DFT (r2SCAN) run on CdZnS2 (Pmn21) (remark: signs depend on the cell's orientation) finished: second-harmonic coefficient (d33) = -12.8 pm/V, second-harmonic coefficient (d32) = 5.48 pm/V, second-harmonic coefficient (d31) = 5.44 pm/V
DFT (r2SCAN) run on triclinic In2ZnTeSe3 (P1) (remark: signs depend on the cell's orientation) finished: second-harmonic coefficient (d14) = -52.5 pm/V, second-harmonic coefficient (d31) = -8.08 pm/V, second-harmonic coefficient (d32) = -7.79 pm/V, second-harmonic coefficient (d16) = 6.50 pm/V, second-harmonic coefficient (d13) = 5.60 pm/V, second-harmonic coefficient (d22) = -4.67 pm/V
DFT (r2SCAN) run on orthorhombic BaB4O7 (Pmn2_1) (remark: signs depend on the cell's orientation) finished: second-harmonic coefficient (d33) = -1.87 pm/V, second-harmonic coefficient (d31) = 0.97 pm/V, second-harmonic coefficient (d32) = 0.62 pm/V
DFT (r2SCAN) run on Se2F (P1) (remark: signs depend on the cell's orientation) finished: second-harmonic coefficient (d23) = -9.25 pm/V, second-harmonic coefficient (d22) = 5.35 pm/V, second-harmonic coefficient (d12) = 4.94 pm/V, second-harmonic coefficient (d14) = -0.99 pm/V
DFT (r2SCAN) run on NbOBr2 (C2) (remark: signs depend on the cell's orientation) finished: second-harmonic coefficient (d22) = 25.5 pm/V, second-harmonic coefficient (d23) = -3.72 pm/V, second-harmonic coefficient (d14) = 1.56 pm/V, second-harmonic coefficient (d16) = -1.32 pm/V
DFT (r2SCAN) run on rhombohedral K3B6O10Br (R3m) (remark: signs depend on the cell's orientation) finished: second-harmonic coefficient (d22) = 1.11 pm/V, second-harmonic coefficient (d33) = 0.48 pm/V, second-harmonic coefficient (d31) = -0.02 pm/V
DFT (r2SCAN) run on tetragonal SnMg2SiAs4 (I-4) (remark: signs depend on the cell's orientation) finished: second-harmonic coefficient (d14) = -77.9 pm/V, second-harmonic coefficient (d31) = -17.7 pm/V
DFT (r2SCAN) run on Mg3B7O13F (R3c) (remark: signs depend on the cell's orientation) finished: second-harmonic coefficient (d33) = -0.83 pm/V, second-harmonic coefficient (d22) = -0.32 pm/V, second-harmonic coefficient (d31) = 0.30 pm/V
DFT (r2SCAN) run on CdZnTe2 (I-42d) (remark: signs depend on the cell's orientation) finished: second-harmonic coefficient (d14) = 61.4 pm/V
DFT (r2SCAN) run on trigonal Mo2WSe6 (P3m1) (remark: signs depend on the cell's orientation) finished: second-harmonic coefficient (d22) = -6.03 pm/V, second-harmonic coefficient (d33) = -0.94 pm/V, second-harmonic coefficient (d31) = 0.77 pm/V
DFT (r2SCAN) run on orthorhombic SrB4S7 (Pmn2_1) (remark: signs depend on the cell's orientation) finished: second-harmonic coefficient (d33) = -17.1 pm/V, second-harmonic coefficient (d31) = 7.15 pm/V, second-harmonic coefficient (d32) = 4.35 pm/V
DFT (r2SCAN) run on ScSnF7 (P21) (remark: signs depend on the cell's orientation) finished: second-harmonic coefficient (d22) = -0.07 pm/V, second-harmonic coefficient (d16) = -0.06 pm/V, second-harmonic coefficient (d14) = -0.05 pm/V, second-harmonic coefficient (d23) = -0.04 pm/V
DFT (r2SCAN) run on alpha-quartz GeO2 (remark: signs depend on the cell's orientation) finished: second-harmonic coefficient (d11) = 1.63 pm/V
DFT (r2SCAN) run on tetragonal Hf2SrBaO6 (I-42m) (remark: signs depend on the cell's orientation) finished: second-harmonic coefficient (d14) = -0.56 pm/V
DFT (r2SCAN) run on tetragonal C2H12N6O8S2Zn (I-42d) (remark: signs depend on the cell's orientation) finished: second-harmonic coefficient (d14) = -0.79 pm/V
DFT (r2SCAN) run on tetragonal ordered BeTe0.5S0.5 (I-42d) (remark: signs depend on the cell's orientation) finished: second-harmonic coefficient (d14) = -3.44 pm/V
DFT (r2SCAN) run on B3 BeTe (remark: signs depend on the cell's orientation) finished: second-harmonic coefficient (d14) = 8.01 pm/V
DFT (r2SCAN) run on tetragonal InLa5S8 (I-4) (remark: signs depend on the cell's orientation) finished: second-harmonic coefficient (d14) = 12.2 pm/V, second-harmonic coefficient (d31) = 4.90 pm/V
DFT (r2SCAN) run on TaPtGa (F-43m) (remark: signs depend on the cell's orientation) finished: second-harmonic coefficient (d14) = 102 pm/V
DFT (r2SCAN) run on Cd3BeS4 (I-42m) (remark: signs depend on the cell's orientation) finished: second-harmonic coefficient (d14) = -11.7 pm/V
DFT (r2SCAN) run on rhombohedral Y4Ba3O9 (R32) (remark: signs depend on the cell's orientation) finished: second-harmonic coefficient (d11) = -0.41 pm/V
DFT (r2SCAN) run on SrLaTa2O3N3 (P1) (remark: signs depend on the cell's orientation) finished: second-harmonic coefficient (d23) = 5.52 pm/V, second-harmonic coefficient (d22) = -3.95 pm/V, second-harmonic coefficient (d12) = -3.13 pm/V, second-harmonic coefficient (d16) = -1.06 pm/V
DFT (r2SCAN) run on orthorhombic Sr2GeSe2S2 (Ama2) (remark: signs depend on the cell's orientation) finished: second-harmonic coefficient (d31) = 16.2 pm/V, second-harmonic coefficient (d32) = -15.9 pm/V, second-harmonic coefficient (d33) = -5.90 pm/V
DFT (r2SCAN) run on SrTiGe2O7 (C2) (remark: signs depend on the cell's orientation) finished: second-harmonic coefficient (d14) = -2.96 pm/V, second-harmonic coefficient (d23) = 2.87 pm/V, second-harmonic coefficient (d22) = -0.83 pm/V, second-harmonic coefficient (d16) = -0.23 pm/V
DFT (r2SCAN) run on tetragonal ordered MgTe0.8S0.2 (I-4m2) (remark: signs depend on the cell's orientation) finished: second-harmonic coefficient (d31) = -7.46 pm/V
DFT (r2SCAN) run on BaSrMgSbP (Cmc21) (remark: signs depend on the cell's orientation) finished: second-harmonic coefficient (d33) = -30.7 pm/V, second-harmonic coefficient (d31) = 0.48 pm/V, second-harmonic coefficient (d32) = 0.36 pm/V
DFT (r2SCAN) run on orthorhombic Zr3O3N2 (Cmc2_1) (remark: signs depend on the cell's orientation) finished: second-harmonic coefficient (d31) = -6.40 pm/V, second-harmonic coefficient (d33) = 5.79 pm/V, second-harmonic coefficient (d32) = 1.53 pm/V